Computed values

According to the study of adsorption in HSE06+D4 (starting from r²SCAN's structures), the AgTiTaO₅(100) surface in C2/m (slab: large) has an adsorption energy of CO by HSE06+D4 of -0.82 eV.